Computed values

Formula & Symmetry & Method & Remark & Result \\
\hline
BaCo3Pb2 & P6/mmm & LDA & doubtful; another spin order may be lower & magnetic moment per formula unit 0.55 μB \\
La$_{2}$Ni$_{3}$MnGe$_{4}$ & P$\bar{4}$m2, #115 & AM05 & other calculations of this phase find no net moment & total magnetization per formula unit 2.84 μ_B \\
CoNi$_{2}$Cu$_{4}$ & R$\bar{3}$m, #166 & r²SCAN & the magnetic order is undecided & total magnetic moment 3.20 μB per formula unit \\
W3Co20B6 & Fm-3m & GGA-PBE & - & magnetic moment per formula unit 12.21 μB \\
Y$_{4}$GeTe$_{4}$ & P$\bar{3}$m1, #164 & r2SCAN+rVV10 & - & net magnetic moment 0.00 μB/formula unit \\
wurtzite AlSb & P63mc & HSE06+D3 & - & net moment 0.00 μB/formula unit \\
FeBi3O7 & C2221 & r²SCAN & not the ground state & net moment 3.17 μB/formula unit \\
FeCo2Ni4Au & Pmm2 & vdW-DF2 & another spin order may be lower & magnetic moment 8.17 μB/formula unit \\
ScV$_{2}$O$_{6}$ & C2/m, #12 & r²SCAN & - & magnetic moment 1.00 μB/formula unit \\
CaFe$_{4}$N$_{4}$ & I4/m, #87 & r²SCAN & - & total spin moment 0.00 μB/formula unit \\
La$_{2}$Mn$_{3}$CuGe$_{4}$ & P$\bar{4}$m2, #115 & r²SCAN & the magnetic order is undecided & total magnetization per formula unit 0.00 μ_B \\
MnPaReO$_{6}$ & P$\bar{3}$1c, #163 & r2SCAN+U & - & total spin moment 3.00 μB/formula unit \\
MgFe$_{2}$As$_{2}$ & P2/c, #13 & r²SCAN & - & total spin moment 0.00 μB per formula unit \\
CrNbS2Se2 & P2/m & vdW-DF2 & another spin order may be lower & magnetic moment 2.58 μB/formula unit \\
Na$_{2}$Mn$_{2}$PAs & P4mm, #99 & MS2 & - & total magnetic moment 0.00 μB per formula unit \\
Pd$_{3}$Fe & I4/mmm, #139 & rSCAN & - & total spin moment 4.17 μB per formula unit \\
VFeCo$_{4}$B$_{8}$ & C2/m, #12 & r²SCAN & another spin order may be lower & net moment per formula unit 2.63 μB \\
Tl$_{8}$Ge$_{5}$O$_{14}$ & R$\bar{3}$c, #167 & HSE & - & net magnetic moment 0.00 μB/formula unit \\
Cs2(NO3)F & Cm & r²SCAN & - & magnetic moment 0.00 μB per formula unit \\
LaYAg & Pnma, #62 & r²SCAN & - & total spin moment 0.00 μB per formula unit \\
FeCrS$_{3}$ & R3c, #161 & r²SCAN & - & net magnetic moment 0.00 μB per formula unit \\
Sc$_{7}$Cl$_{12}$ & R3, #146 & r²SCAN & - & magnetic moment per formula unit 0.00 μB \\
V$_{3}$Zn & Pm$\bar{3}$m, #221 & GGA-PBEsol & - & total spin moment 0.31 μB/formula unit \\
MoSn$_{3}$S$_{8}$ & R$\bar{3}$m, #166 & GGA-PBEsol & not the ground state & total magnetization per formula unit 1.53 μ_B \\
RhTe$_{2}$I & Pca2$_{1}$, #29 & PBE+D3 & - & net moment per formula unit 0.00 μB \\
TlTmS$_{2}$ & R$\bar{3}$m, #166 & r2SCAN+rVV10 & 4f moments left out & magnetic moment per formula unit 0.00 μB \\
BaIrGeO$_{6}$ & P312, #149 & LDA & - & magnetic moment per formula unit 0.00 μB \\
Ni5Pb & Cmmm & rev-vdW-DF2 & - & total magnetization per formula unit 0.49 μ_B \\
Mn$_{5}$Ni$_{6}$Si & Immm, #71 & BEEF-vdW & another spin order may be lower & total magnetic moment 21.19 μB per formula unit \\
LaNb$_{3}$Ga$_{2}$B$_{4}$ & P2/c, #13 & r²SCAN & - & total magnetic moment 0.00 μB/formula unit \\
LiCoTi$_{2}$F$_{11}$ & C2/m, #12 & PBE+U & another spin order may be lower & total magnetic moment 3.0 μB per formula unit \\
CaGd$_{2}$InS & P4/mmm, #123 & HSE & not the ground state & total magnetic moment 14.80 μB/formula unit \\